Task: estimate the r²SCAN with HSE06 band edges result for a missing O atom in antiferroelectric PbZrO$_{3}$ (reduced coordinates (0, 0, 0.3), position 4e) (remark: further charges may be stable).
Answer: (+2/0) thermodynamic transition level above the valence band edge 2.77 eV, (+2/0) thermodynamic transition level below the conduction band edge 1.09 eV, (0/−2) thermodynamic transition level above the valence band edge 3.52 eV and (0/−2) thermodynamic transition level below the conduction band edge 0.34 eV

Q: What does DD-RSH-CAM give for interstitial O in cerussite (PbCO3) [Pnma] (remark: further charges may be stable)?
A: The (+2/0) thermodynamic transition level above the valence band edge is 1.65 eV, the (+2/0) thermodynamic transition level below the conduction band edge is 4.26 eV, the (0/−2) thermodynamic transition level above the valence band edge is 2.70 eV and the (0/−2) thermodynamic transition level below the conduction band edge is 3.21 eV.

Task: estimate the hybrid DFT (HSE06) result for a missing O atom in Pb$_{2}$O$_{3}$ [R$\bar{3}$, rhombohedral].
Answer: (+2/0) thermodynamic transition level above the valence band edge 1.02 eV, (+2/0) thermodynamic transition level below the conduction band edge 1.26 eV, (0/−2) thermodynamic transition level above the valence band edge 1.86 eV and (0/−2) thermodynamic transition level below the conduction band edge 0.42 eV

Task: estimate the r²SCAN with HSE06 band edges result for Mg replacing Ga in Sr$_{3}$Ga$_{2}$P$_{4}$ [C2/c, monoclinic].
Answer: (0/−1) thermodynamic transition level above the valence band edge 0.02 eV and (0/−1) thermodynamic transition level below the conduction band edge 1.75 eV

Q: What does hybrid DFT (HSE06) give for a missing Hg atom in CsLiHgS$_{2}$ [Cmme, orthorhombic] (remark: further charges may be stable)?
A: The (+1/0) thermodynamic transition level above the valence band edge is 0.59 eV, the (+1/0) thermodynamic transition level below the conduction band edge is 2.90 eV, the (0/−2) thermodynamic transition level above the valence band edge is 1.66 eV and the (0/−2) thermodynamic transition level below the conduction band edge is 1.83 eV.

Task: estimate the r²SCAN with HSE06 band edges result for Si on B's site in BaHf(BO3)2 [R-3c].
Answer: (+1/0) thermodynamic transition level above the valence band edge 3.70 eV, (+1/0) thermodynamic transition level below the conduction band edge 2.89 eV, (0/−1) thermodynamic transition level above the valence band edge 4.16 eV and (0/−1) thermodynamic transition level below the conduction band edge 2.43 eV

Task: estimate the DD-RSH-CAM result for O replacing N in CaCN$_{2}$ [R$\bar{3}$m, rhombohedral].
Answer: (+1/0) thermodynamic transition level above the valence band edge 4.14 eV, (+1/0) thermodynamic transition level below the conduction band edge 2.11 eV, (0/−1) thermodynamic transition level above the valence band edge 4.25 eV and (0/−1) thermodynamic transition level below the conduction band edge 1.99 eV

Q: What does hybrid DFT (HSE06) give for a missing O atom in TiSi$_{2}$O$_{6}$ [C2/c, monoclinic] (Wyckoff position 8f (0.14, 0.49, 0.96))?
A: The (+2/+1) thermodynamic transition level above the valence band edge is 3.46 eV, the (+2/+1) thermodynamic transition level below the conduction band edge is 1.75 eV, the (+1/0) thermodynamic transition level above the valence band edge is 4.24 eV and the (+1/0) thermodynamic transition level below the conduction band edge is 0.97 eV.